crystalline MoTiC2/a-HfO2 interface, interfacial oxygen 7 nm⁻² by r²SCAN (remark: a learned potential made the glass; this method failed its lab check) -> effective work function 4.366 eV
CdMg3S4 (Pmm2) by PBEsol -> strong-absorption edge at α = 10 × 10⁴ cm⁻¹ 3.616 eV, optical reflectivity at a wavelength of 589 nm 16.74 %, optical constant n at 589 nm 2.385, optical constant k at λ = 589 nm 0.000, optical constant n at 193 nm 2.045, optical constant k at λ = 193 nm 1.570
Hf4NiSi (I422, tetragonal) by MS-PBEl (remark: doubtful: it includes the strain energy of another functional's geometry) -> E_form -0.5 eV/atom
Rh3Cu2Ag2 (I4/mmm) by PBEsol -> DOS within ~0.4 eV of E_F 0.962 states/eV per atom, spin polarization near E_F -4.90 %, maximum atom-resolved spin moment 0.319 μB, configurational energy (Cmcm ordering taken as zero) -13.60 meV per atom
Tl2SiSe3 (P-1, triclinic) by r2SCAN+SOC -> σ/τ (undoped, best-conducting axis, 900 K) 0.00055 ×10¹⁸ per Ω m s, relaxation-time-normalized conductivity at 900 K (undoped, second-highest principal value) 0.00043 ×10¹⁸ per Ω m s, smallest principal value of intrinsic σ/τ at 900 K 0.00028 ×10¹⁸ per Ω m s
Tl3AsS4 fangite by HSE06 -> calculated band gap 2.7 eV; vs experiment: band gap 1.8 eV
FrAgGeF6 (P312, trigonal) by r²SCAN -> conduction-band density-of-states effective mass 0.59 m₀, effective conduction band density of states (300 K) 1.1e+19 cm^-3, spacing of the two lowest CBs 3.38 eV, hole effective mass 48 m₀, valence band DOS mass 35 m₀, effective valence band density of states (300 K) 5.2e+21 cm^-3
YRh2B2C (I4/mmm, tetragonal) by PBEsol -> lowest zone-centre optic mode frequency (negative when imaginary) 107.1 cm-1
KNiIO6 (P312, trigonal), at T = 300 K by r²SCAN -> median velocity of phonons carrying heat along the best-conducting direction 2.6 km s⁻¹, median relaxation time of heat-carrying phonons along the highest-κ direction 8.6 ps
Ti(PO4)F (C2/c, monoclinic) by r²SCAN -> electron Fröhlich parameter α_e 4.31, conduction-band polaron binding energy 411 meV, valence-band Fröhlich constant 6.40, averaged LO-phonon energy E_LO 89 meV
Nb3V2Cr (Cmmm, orthorhombic) by r²SCAN -> mean bond length at the Nb site for 8-fold coordination 2.715 angstrom
Cu2MgSiTe3S (Cm, monoclinic), point defect Va_Mg, in the growth limit that most favours this defect by r2SCAN+rVV10 with HSE06 band edges (remark: further charges may be stable) -> formation energy at the VBM for charge state -1 1.50 eV, formation energy at the VBM for charge state -2 1.82 eV
Cd2PbSiAs4 (I-42m) by PET-MAD-S 1.6 (machine-learned potential) (remark: without LO-TO splitting) -> highest Γ-point phonon frequency 381 cm-1
La5RuTe4 (I4/m), (001) surface, 12.8 Å film by HSE06 -> calculated band gap 0.0 eV
Sc4Ru3Al (01-12) surface (R-3m, rhombohedral), outermost layer 2 Sc, subsurface 2 Ru by r²SCAN -> work function 3.0 eV
V2RhPd2Pt (Pmc21) by r²SCAN -> V-3d N(E_F) per eV per V atom 1.31, Rh-4d N(E_F) per eV per Rh atom 0.68, Pd-4d N(E_F) per eV per Pd atom 0.35, Pt-5d N(E_F) per eV per Pt atom 0.39
V5Se2S2 (C2/m, monoclinic) by HSE06 -> calculated smallest direct gap 1.40 eV
Sc4Nb5C4N5 (P-3m1, trigonal), spin-orbit: if heavy by anisotropic Eliashberg theory in r2SCAN -> T_c (anisotropic Eliashberg, r2SCAN, any SOC correction included) 14.9 K
Ca2Pd6As3 (P-62m) by r²SCAN -> calculated band gap 0.0 eV
NbVGa (Imma) by r²SCAN -> (ρλ)_max (worst transport axis) 19.7 ×10⁻¹⁶ Ω m²
Ge4C (R3m, rhombohedral) by MACE-MPA-0 (machine-learned potential) -> lowest zone-centre optic mode frequency (negative when imaginary) 40.08 cm-1
SrNiZr2N4 (Cmcm) by HSE06 -> calculated band gap 0.0 eV
Li2BeGeS4 (I-42m, tetragonal) by HSE06 -> calculated band gap 3.0 eV
BaSrBiI (R3m) by optB88-vdW -> bulk elastic modulus 22 GPa